tetragonal copper cadmium germanium selenide (Cu2CdGeSe4) was studied in PET-OMAD-S (machine-learned potential), where its wavenumber of the lowest-lying optical phonon at the Brillouin zone centre (negative if imaginary) equals 47.32 1/cm, its mean linear expansion coefficient α at room temperature equals 8.435 ×10⁻⁶ K⁻¹, its mean Gruneisen parameter ⟨γ⟩ (300 K) equals 0.910, its Cp at room temperature equals 191.60 J/(mol K) and its entropy at 298.15 K equals 311.84 J/(mol K).
Within DFT-r2SCAN, FeCo2Ir9 (P4/mmm, No. 123) is found to have an E_above_hull of 46 meV/atom, an E_coh of 6.52 eV/atom, a D(EF) of 0.83 per eV per atom, an unenhanced Sommerfeld coefficient γ of 23.5 mJ/(mol K²), a density of 19.33 g/cc and a formation energy with SOC of -0.010 eV/atom.
Within DFT-r2SCAN, LaRhAg (Cmcm, No. 63) is found to have an E_above_hull of 57 meV/atom, an E_coh of 4.58 eV/atom, a D(EF) of 0.52 per eV per atom, an unenhanced Sommerfeld coefficient γ of 3.66 mJ/(mol K²) and a density of 8.66 g/cc.
ZnAlCrS4 (Imma, No. 74) was studied in DFT-r2SCAN, where its entropy of lattice vibrations at 50 K equals 8.4 J/(mol K), its entropy of lattice vibrations at 100 K equals 37.8 J/(mol K), its entropy of lattice vibrations at 200 K equals 108.5 J/(mol K), its entropy of lattice vibrations at 298 K equals 165.2 J/(mol K), its entropy of lattice vibrations at 600 K equals 278.6 J/(mol K) and its entropy of lattice vibrations at 1000 K equals 365.4 J/(mol K).
Within DFT-r2SCAN, SrRh2Si2 (Fddd, No. 70) is found to have an E_above_hull of 30 meV/atom, an E_coh of 5.36 eV/atom, a D(EF) of 0.33 per eV per atom, an unenhanced Sommerfeld coefficient γ of 3.90 mJ/(mol K²) and a density of 6.05 g/cc.
Pt7Ag (Fm-3m) was studied in DFT-r2SCAN, where its E_above_hull equals 6 meV/atom, its E_coh equals 5.34 eV/atom, its D(EF) equals 1.24 per eV per atom, its unenhanced Sommerfeld coefficient γ equals 23.36 mJ/(mol K²), its density equals 19.84 g/cc and its formation energy with SOC equals -0.011 eV/atom.
Within DFT-r2SCAN, Y2W3Si4 (P21/c) is found to have an E_above_hull of 0.0 meV/atom, an E_coh of 6.19 eV/atom, a D(EF) of 0.27 per eV per atom, an unenhanced Sommerfeld coefficient γ of 5.67 mJ/(mol K²), a density of 9.32 g/cc and a formation energy with SOC of -0.525 eV/atom.
Within r2SCAN+rVV10, K2NaCu2Cl6 (C2/m, No. 12) is found to have an E_above_hull of 56 meV/atom, an E_coh of 3.26 eV/atom, a D(EF) of 0.52 per eV per atom, an unenhanced Sommerfeld coefficient γ of 13.5 mJ/(mol K²) and a density of 2.58 g/cc.